Simulation summary

At the r²SCAN+rVV10 level, BiNaK2Br6 [No. 14] shows a band centre from the valence band top (filled shells, Br 4p) of -1.12 eV.

According to r²SCAN+rVV10, CuLaBaTe3 [No. 11] has a band centre from the valence band top (filled shells, Cu 3d) of -1.96 eV, an electrons per atom (filled shells, Te 5s) of 1.7, a band centre from the valence band top (filled shells, Te 5s) of -10.67 eV, an electrons per atom (filled shells, Te 5p) of 4.9 and a band centre from the valence band top (filled shells, Te 5p) of -2.32 eV.

At the r²SCAN+rVV10 level, AuLaSrSe2S [No. 63] shows a band centre from the valence band top (filled shells, Se 4p) of -2.13 eV, an electrons per atom (filled shells, S 3p) of 4.9 and a band centre from the valence band top (filled shells, S 3p) of -2.96 eV.

According to r²SCAN+rVV10, LuNaRb2Br6 [No. 225] has a band centre from the valence band top (filled shells, Br 4p) of -1.23 eV.